DFT results

When Lu3ScSb4 (Pm-3m, No. 221) (-1.5% [111] uniaxial strain) is calculated with PBEsol, the uniaxial stress (tension positive) is -0.513 GPa.